Computed values

## CaCuSF [P4/nmm]
a model fitted to full electron-phonon transport (PBEsol, on bands fitted to HSE06's) results
maximum n-type power factor (direction-averaged, from a model fitted to full matrix elements): 2.2 μW/(cm K²)

## Cd$_{2}$SnGeP$_{4}$ [I-4]
a model fitted to full electron-phonon transport (PBEsol, on bands fitted to HSE06's) results
maximum n-type power factor (direction-averaged, from a model fitted to full matrix elements): 16 μW/(cm K²)